Computed values

Crystal  Space group  Theory  Remark  Result
ZrTaMn4  R3m  DFT (r2SCAN)  -  nearest neighbours (Mn–Mn) 2.49 Å; nearest neighbours (Zr–Mn) 2.89 Å; nearest neighbours (Ta–Mn) 2.90 Å
Ru5FeSi4  P4/mmm  DFT-PBEsol  not the ground state  lowest optical phonon at the zone centre (negative if imaginary) 49.64 cm⁻¹